With DFT-r2SCAN, we obtain for a (001)-oriented ThCr2Si2-type Co2SrSi2 surface (different cut, spin-unpolarized) a surface energy of 1.22 J/m2.
With r2SCAN+rVV10, we obtain for a (100)-oriented Tl6SCl4 surface [P4/mnc] (top layer Tl (out of TlCl2), then 2 Cl (out of TlCl2) and Tl) a surface energy of 0.33 J/m2.
With DFT-r2SCAN, we obtain for a (001)-oriented Cu14Pt21Li4 surface [C2/m] a surface energy of 0.90 J/m2.
Calculations on a (101)-oriented ThCr2Si2-type Co2ScSi2 surface (top layer half a layer of Sc, then Co) with DFT-r2SCAN yield a surface energy of 2.51 J/m2.
Calculations on a (0001)-oriented PaRbN2 surface [R-3m] with DFT-r2SCAN yield a surface energy of 0.56 J/m2.
With DFT-r2SCAN, we obtain for a (100)-oriented Be4Ti surface [I4/mmm] a surface energy of 2.74 J/m2.
Calculations on the (100) surface of La3VO6 [Cmc21] (ending in half a plane of O over La, half a plane of O and LaVO2) with r2SCAN+U yield a surface energy of 1.05 J/m2.
Calculations on the (010) surface of W4Mo2C3 [Cm] (4.5 Å film) with MACE-MPA-0 (machine-learned potential) yield a surface energy of 3.14 J/m2.
Calculations on a (0001)-oriented ZrHf2C2 surface [R-3m] with DFT-r2SCAN yield a surface energy of 1.83 J/m2.
With DFT-r2SCAN, we obtain for a (122)-oriented W13Ti3 surface [Amm2] a surface energy of 3.57 J/m2.
With DFT-r2SCAN, we obtain for a (201)-oriented ZnCu2Ho2 surface [P4/mbm] a surface energy of 1.13 J/m2.
With HISS+SOC, we obtain for a (100)-oriented Al2Sc2La surface [P4/mbm] (4.3 Å thick film) (remark: doubtful: it includes the strain energy of another functional's geometry) a surface energy of 1.39 J/m2.